DFT results

Q: What does GGA-PBEsol give for Bi₂TeO₆ [Cmce, orthorhombic] (at a pressure of 9 GPa)?
A: The reciprocal of the direction-averaged inverse hole effective mass is 4.105 m_e and the median of the energy distribution of optical transitions is 6.792 eV.

Task: estimate the r2SCAN+rVV10 result for C13H9N2O3ReS [P-1].
Answer: E_above_hull 221 meV/atom, cohesive energy (E_coh) 5.41 eV/atom, ρ_calc 2.31 g/cm³ and heat of formation with spin-orbit effects included -0.214 eV/atom

Task: estimate the r²SCAN result for Ca₂MgZn [Cmcm, orthorhombic].
Answer: magnitude of C_Q(Mg) 4.40 MHz, highest NQR transition frequency for Mg 1.27 MHz, zinc electric field gradient (V_zz) -0.74 ×10²¹ V/m², asymmetry parameter of the electric field gradient at Zn 0.91, magnitude of C_Q(Zn) 2.19 MHz and highest NQR transition frequency for Zn 0.588 MHz

Q: What does r²SCAN give for Na2RhH2F8 [C2/m]?
A: The mean atomic volume is 11.2 Å3/atom.

Q: What does r2SCAN with HSE06 band edges give for largely disordered Lu₃Nb deposited on amorphous HfO₂, with 7 interfacial O atoms per nm² (remark: a learned potential made the glass; doubtful)?
A: The p-type SBH is 4.737 eV.

Q: What does r²SCAN give for Pr₂SiO₄(CN₂) [P-1, triclinic]?
A: The avg. Bader charge (Pr) is 2.28 e, the avg. Bader charge (Si) is 3.30 e, the avg. Bader charge (C) is 1.74 e, the avg. Bader charge (O) is -1.59 e and the avg. Bader charge (N) is -1.63 e.

Task: estimate the HSE06+SOC result for electrons in Zr2Pd2InBi [I-42d].
Answer: maximum PF/τ at room temperature 13 ×10¹⁰ W/(m K² s), maximum PF/τ at 600 K 31 ×10¹⁰ W/(m K² s) and maximum PF/τ at 900 K 50 ×10¹⁰ W/(m K² s)

Q: What does r2SCAN+rVV10 give for the (100) Hg₂GeSe₄ surface [I-42m, tetragonal]?
A: The surface energy γ is 0.33 J m⁻².

Task: estimate the r²SCAN result for BaV(BF₄)F₆ [Pnma, orthorhombic] (remark: has imaginary modes).
Answer: min. phonon freq. (imag. as negative) -35 cm⁻¹, phonon cutoff frequency 1126 cm⁻¹ and maximum ω_LO(Γ) 1126 cm⁻¹

Q: What does DD-RSH-CAM give for substitutional aluminum on the silicon site in Si₂SeS₃ [Cm, monoclinic] (remark: further charges may be stable)?
A: The (0/-) CTL above the VBM is 1.23 eV and the (0/-) CTL below the CBM is 3.23 eV.

Task: estimate the HSE result for Sr₅Ta₅O₁₇ [Pnnm, orthorhombic].
Answer: computed bandgap energy 0.00 eV

Q: What does r2SCAN+rVV10 give for BaLaPtTe₃ [Cmcm, orthorhombic]?
A: The imaginary part of the interband dielectric function at 3 eV is 9.6 and the imaginary part of the interband dielectric function at 5 eV is 7.7.

Q: What does r2SCAN+U give for the (010) MnVSbO₆ surface [Pbcn, orthorhombic] (terminated by 2 O, with Mn beneath, from the bulk band edges)?
A: The CBM depth below vacuum is 4.46 eV.

Task: estimate the r2SCAN+rVV10 result for Cs6Br5 [C2/m].
Answer: Bader volume averaged over Cs sites 46.0 Å^3 and Bader volume averaged over Br sites 49.6 Å^3

Task: estimate the r²SCAN result for Pd₆ZnAs₂ [C2/m, monoclinic].
Answer: imaginary part of the interband dielectric function at 0.5 eV 95, imaginary part of the interband dielectric function at 0.75 eV 72, imaginary part of the interband dielectric function at 1 eV 41, imaginary part of the interband dielectric function at 1.25 eV 27, imaginary part of the interband dielectric function at 1.5 eV 22 and imaginary part of the interband dielectric function at 2 eV 16

Q: What does r²SCAN give for LaMg₉Pd₂ [I4₁/amd, tetragonal]?
A: The optical dielectric constant (real part, 633 nm) is -13 and the imaginary part of the dielectric function at 633 nm is 13.